Calculated properties

Q: What does r²SCAN give for tetragonal La2Ti3VO10 [I-4m2]?
A: The energy above hull is 59 meV/atom, the cohesive energy is 6.81 eV/atom, the states at Fermi level is 0.16 per eV per atom, the unenhanced Sommerfeld coefficient is 6.1 mJ/(mol K²) and the density is 5.66 g/cm³.

Q: What does r2SCAN+rVV10 give for hexagonal BaIn2Sb2 [P6_3/mmc]?
A: The energy above hull is 0.0 meV/atom, the cohesive energy is 3.28 eV/atom, the states at Fermi level is 0.002 per eV per atom, the unenhanced Sommerfeld coefficient is 0.020 mJ/(mol K²), the density is 5.74 g/cm³ and the formation energy with spin-orbit coupling is -0.661 eV/atom.

Task: estimate the r²SCAN result for monoclinic Y6SiAs2S3 [C2/m].
Answer: energy above hull 18 meV/atom, cohesive energy 5.59 eV/atom, states at Fermi level 0.25 per eV per atom, unenhanced Sommerfeld coefficient 7.2 mJ/(mol K²) and density 4.83 g/cm³

Task: estimate the self-consistent phonons (a learned potential corrected by r2SCAN, on DFT's structure as the potential relaxed it when warm) result for orthorhombic Mg4BeSi10O25 [Cmme] (temperature: 300).
Answer: vibrational entropy at 300 K by SCPH in a potential corrected to r2SCAN 572 J/(mol K) and anharmonicity σ, without zero-point motion, at 300 K by SCPH in a potential corrected to r2SCAN 0.20